Calculated properties

HSE run on BiNi2F9 (space group P321, no. 150) finished: theoretical bandgap = 0.00 eV
HSE06 + SOC run on C6H6CuN5 (space group Pmmn, no. 59), holes finished: highest power factor normalised by the relaxation time at 300 K = 14 ×10¹⁰ W/(m K² s), highest power factor normalised by the relaxation time at 600 K = 20 ×10¹⁰ W/(m K² s), highest power factor normalised by the relaxation time at 900 K = 20 ×10¹⁰ W/(m K² s)
HSE run on m-HfO2, aluminum–indium defect pair (Al_Hf–In_Hf) (remark: the host may rearrange around Al_Hf–In_Hf(0)) finished: E_bind for neutral defects (> 0 is attractive) = 1.75 eV
r²SCAN run on Y2RhIr3Ga4 (space group P-4m2, no. 115) finished: theoretical bandgap = 0.00 eV
r²SCAN run on Nb2Co3Rh3 (space group Pmmm) finished: formation energy from the elements = -0.29 eV per atom
r²SCAN run on Ti5SbP2 (space group I4/mcm, no. 140) finished: Ti 3d projected DOS at the Fermi level (states/eV per Ti atom) = 0.65, Sb 5s projected DOS at the Fermi level (states/eV per Sb atom) = 0.006, Sb 5p projected DOS at the Fermi level (states/eV per Sb atom) = 0.036, P 3p projected DOS at the Fermi level (states/eV per P atom) = 0.059
r²SCAN run on RbMn(CN)3 (space group P2_1/c, no. 14), Mn 2p core level, reference: ferromagnetic MnP, in space group 62 finished: initial-state shift = -0.97 eV
DFT-LDA run on LiAgZnSiSe4 (space group I-4) finished: atomic volume = 22.4 Å^3/atom
r²SCAN+U+rVV10 run on Cs3TiCl6 (space group C2/c, no. 15) finished: theoretical bandgap = 1.81 eV
HSE run on Hf2GaC (space group R3m), at 4 GPa finished: theoretical bandgap = 0.00 eV
GW (G0W0@r²SCAN) run on GaAlSb2 (space group R3m) finished: theoretical smallest direct gap = 1.19 eV, quasiparticle weight at the valence band maximum = 0.77, quasiparticle weight at the conduction band minimum = 0.77, theoretical E_gap with SO coupling = 0.98 eV, theoretical lowest direct energy gap with spin–orbit effects = 0.98 eV
r²SCAN run on V4Ga2CN (space group P-3m1, no. 164) finished: interband part of Im ε(ω) at a photon energy of 0.5 eV = 69, interband part of Im ε(ω) at a photon energy of 0.75 eV = 42, interband part of Im ε(ω) at a photon energy of 1 eV = 26, interband part of Im ε(ω) at a photon energy of 1.25 eV = 19, interband part of Im ε(ω) at a photon energy of 1.5 eV = 16, interband part of Im ε(ω) at a photon energy of 2 eV = 20
r²SCAN run on Ba6Au3Br2 (space group C2/m) finished: average atomic basin volume of barium from Bader analysis = 38.4 Å^3, average atomic basin volume of gold from Bader analysis = 48.4 Å^3, average atomic basin volume of bromine from Bader analysis = 44.7 Å^3
r²SCAN+rVV10 run on HfSnS3 (space group Pnma, no. 62), (101) surface plane finished: surface energy γ = 0.29 J/m^2
r²SCAN run on Co6Ga5Al (space group Cmmm, no. 65) finished: net magnetic moment μ = 0.00 μB/atom
r²SCAN run on half-Heusler HfNiSn (space group F-43m, no. 216), 119Sn Mössbauer spectrum finished: δ(Sn) relative to CaSnO3 or SnO2 = 1.45 mm/s, electric quadrupole splitting at the tin nucleus = 0.00 mm/s
LDA+SOC run on ScV3B8 (space group P6/mmm, no. 191) (remark: doubtful: it includes the strain energy of another functional's geometry) finished: formation energy from the elements = -0.85 eV per atom
r²SCAN+U run on Ba3Mn2O8 (space group R-3m, no. 166), Ba and Mn on each other's sites, charge: 0 finished: formation energy of a close antisite pair = 7.30 eV
r²SCAN run on Sc7Mg2 (space group P-31m, no. 162) finished: average atomic basin volume of scandium from Bader analysis = 22.3 Å^3, average atomic basin volume of magnesium from Bader analysis = 27.9 Å^3
r²SCAN run on VMn5Al4 (space group P4/mmm, no. 123) finished: plasma frequency = 4.53 eV, r.m.s. Fermi speed = 4.81 ×10⁵ m/s, ρλ = 13.8 ×10⁻¹⁶ Ω m², lowest plasma frequency ω_p = 3.32 eV, max. plasma freq. = 5.03 eV, ρλ product along the best axis = 11.1 ×10⁻¹⁶ Ω m²
r²SCAN+rVV10 run on K2LiInBi2 (space group Ibam, no. 72), at 300 kelvin finished: κ_L along a in a single 100 nm grain = 0.96 W/(m·K), single-grain lattice thermal conductivity κ_l (b axis, 100 nm grain) = 0.53 W/(m·K), phonon thermal conductivity in the c direction inside one 100 nm grain = 1.1 W/(m·K)
DFT-LDA run on Mg4RhAg (space group P4/mmm, no. 123) finished: theoretical bandgap = 0.00 eV
r²SCAN+rVV10 run on cubic GeTe(100) covered by pyrite-type PtAs2(100) finished: interface separation energy = 1.49 J/m^2, minimum distance across the interface d_min = 2.55 Å, interface dipole potential = 0.542 eV
r²SCAN run on Au2Sn2Bi (space group P4/mbm, no. 127) finished: average atomic basin volume of gold from Bader analysis = 23.8 Å^3, average atomic basin volume of tin from Bader analysis = 22.0 Å^3, average atomic basin volume of bismuth from Bader analysis = 27.6 Å^3
HSE run on Sr3PbH2 (space group Cmcm, no. 63) finished: bulk elastic modulus = 28 GPa
PET-OMat-S (machine-learned potential) run on InAl3AsSb3 (space group R3m, no. 160) finished: elastic stiffness constant C44 = 23.84 GPa, Poisson's ratio (Voigt–Reuss–Hill average) = 0.269, empirically predicted hardness H_V = 4.042 GPa, longitudinal sound speed in the polycrystalline material = 4.376 km/s, speed of sound (shear waves, polycrystal) = 2.462 km/s, elastic-constant Debye temperature T_D = 262.8 K
r²SCAN run on Sc5Bi2 (space group Cmcm, no. 63) finished: average atomic basin volume of scandium from Bader analysis = 17.0 Å^3, average atomic basin volume of bismuth from Bader analysis = 42.1 Å^3
r²SCAN run on CaPt2Zn3 (space group Cmcm, no. 63) finished: minimum Pt–Zn interatomic distance = 2.53 Å, Zn–Zn nearest-neighbor distance = 2.57 Å, minimum Ca–Zn interatomic distance = 3.11 Å
r²SCAN+rVV10 run on C30H32N4O2S2 (space group P-1, no. 2) finished: V_zz at the O nucleus = 16.1 ×10²¹ V/m², O-site field-gradient asymmetry parameter = 0.38, O NQCC (absolute value) = 9.94 MHz, highest ν_NQR(O) = 2.91 MHz, V_zz at the S nucleus = 20.3 ×10²¹ V/m², S-site field-gradient asymmetry parameter = 0.82
GW (G0W0@r²SCAN) run on Cs2CaCd2Te4 (space group C2/m, no. 12) finished: theoretical minimum vertical band gap = 2.815 eV
r²SCAN run on Ba4SbI4Cl (space group Immm, no. 71) finished: static dielectric constant ε_0 = 10.0
GGA-PBEsol run on Mn2Ni3 (space group R-3m), -3.6% biaxial strain in the (10-10) plane finished: near-E_F spin polarization = -24.67 %, mean in-plane stress (negative in compression) = -19.05 GPa